First-principles data

inverse spinel cobalt gallate (space group Imma) was studied in BEEF-vdW (remark: in its own antiferromagnetic order), where its magnetic moment equals 0.00 μB per formula unit.
Within r2SCAN+D4, half-Heusler HfRhSb (space group F-43m) is found to have a magnetic moment of 0.00 μB per formula unit.
Within GGA-PBEsol, FeMnLaGe₂ (space group I4̄m2) (remark: other calculations of this phase find no net moment) is found to have a magnetic moment of 2.58 μB per formula unit.
Within GGA-PBEsol, Rh₆SiAsP (space group I4mm) is found to have a magnetic moment of 0.00 μB per formula unit.
strontium dialuminate (space group C2/c) was studied in r²SCAN, where its magnetic moment equals 0.00 μB per formula unit.
PdHg₃Mn₄ (space group Im3̄m) was studied in WC, where its magnetic moment equals 0.00 μB per formula unit.
Ba2Al2Te5 (space group P1) was studied in r²SCAN, where its magnetic moment equals 0.00 μB per formula unit.
Within r2SCAN+rVV10, C₁₆H₂₂Ce₂O₁₄P₄ (space group P1̄) is found to have a magnetic moment of 1.00 μB per formula unit.
Within r²SCAN, BiTa₆Sb (space group Pm3̄) is found to have a magnetic moment of 0.00 μB per formula unit.
AlB2-type niobium diboride (space group P6/mmm) was studied in r²SCAN, where its magnetic moment equals 0.00 μB per formula unit.
Within r²SCAN, Ga₂La₂PbBaO₈ (space group P1̄) is found to have a magnetic moment of 0.00 μB per formula unit.
Within vdW-DF-cx, bismuth oxyselenide (space group I4/mmm) is found to have a magnetic moment of 0.00 μB per formula unit.
Within r2SCAN+U, HfMnLi₂F₈ (space group I4̄) (remark: the magnetic order is undecided) is found to have a magnetic moment of 5.00 μB per formula unit.
Within r²SCAN, Tc₂NbGe (space group Fm3̄m) is found to have a magnetic moment of 0.00 μB per formula unit.
Be₈Pd₇Co (space group Pm3̄m) was studied in r²SCAN (remark: the magnetic order is undecided), where its magnetic moment equals 0.24 μB per formula unit.
In₂PtRh₃Sb₂ (space group P2/m) was studied in r²SCAN, where its magnetic moment equals 0.00 μB per formula unit.
FeBaO₂H (space group P4/mmm) was studied in WC (remark: another spin order may be lower), where its magnetic moment equals 3.01 μB per formula unit.
MnFe₂Sb (space group Fm3̄m) was studied in r²SCAN, where its magnetic moment equals 0.00 μB per formula unit.
Within GGA-PBE, IrNdGe (space group Pnma) (remark: 4f moments left out) is found to have a magnetic moment of 0.00 μB per formula unit.
Within GGA-PBEsol, PbCoAg₂ (space group Fm3̄m) (remark: not the ground state) is found to have a magnetic moment of 1.70 μB per formula unit.
Within MS2, FeRbTe₂ (space group C2/c) is found to have a magnetic moment of 0.00 μB per formula unit.
Within r²SCAN, Ni₂Lu₂O₇ (space group Fd3̄m) is found to have a magnetic moment of 0.00 μB per formula unit.
Ag40Au15Al (space group P1) was studied in r²SCAN, where its magnetic moment equals 0.00 μB per formula unit.
ZnNi₂As₂ (space group P3m1) was studied in r2SCAN+rVV10, where its magnetic moment equals 0.00 μB per formula unit.